{"formula": "La2Sn2O7", "sg": "Fd-3m", "xc": "r²SCAN", "ρ_calc [g/cm^3]": 6.75, "formation energy with respect to competing phases [meV per atom]": -120, "E_coh [eV per atom]": 5.93}
{"formula": "Co₃Ge₂", "sg": "P6̄m2", "xc": "r²SCAN", "ρ_calc [g/cm^3]": 8.34}
{"formula": "magnesium orthogermanate (Mg₂GeO₄)", "sg": "I4̄2d", "xc": "r²SCAN", "ρ_calc [g/cm^3]": 3.63, "formation energy with respect to competing phases [meV per atom]": 74, "E_coh [eV per atom]": 5.16, "experiment": "Mg2GeO4 (olivine, Pnma): density 4.018 g/cm³ (298 K)"}
{"formula": "Cu5ZnGa2", "sg": "Pmm2", "xc": "r²SCAN", "ρ_calc [g/cm^3]": 8.70, "formation energy with respect to competing phases [meV per atom]": 17, "E_coh [eV per atom]": 3.43, "DOS at the Fermi level [per eV per atom]": 0.27}
{"formula": "melt-quenched amorphous (SiO₂)₀.₇₄₉(Nb₂O₅)₀.₁₁₇(ZrO₂)₀.₁₃₄", "xc": "r2SCAN+rVV10", "remark": "a learned potential made the glass", "volumetric mass density [g/cm^3]": 2.923, "Young's modulus (Y) [GPa]": 56.841, "average cation coordination number": 4.356, "average bond length [Å]": 1.749, "formation energy [eV per atom]": -2.996}
{"formula": "strontium hafnium selenide (SrHfSe₃)", "sg": "P6₃/mmc", "xc": "r2SCAN+rVV10", "ρ_calc [g/cm^3]": 6.17, "formation energy with respect to competing phases [meV per atom]": 176, "E_coh [eV per atom]": 5.05, "DOS at the Fermi level [per eV per atom]": 0.03}
{"formula": "In₇Au₄Ca₃", "sg": "C2/m", "xc": "r²SCAN", "ρ_calc [g/cm^3]": 8.58, "formation energy with respect to competing phases [meV per atom]": 21, "E_coh [eV per atom]": 3.20, "DOS at the Fermi level [per eV per atom]": 0.36}
{"formula": "Bi₂Cs₃F₉", "sg": "P321", "xc": "r²SCAN", "ρ_calc [g/cm^3]": 4.67}